Simulation summary

When Gd5CoTl3 (space group P63/mcm) is calculated with PBE+U (remark: another spin order may be lower), the magnetic moment is 37.25 μB/formula unit.
When ZnPd2Ti3 (space group P4mm, No. 99) is calculated with LDA, the total magnetic moment is 0.27 μB/formula unit.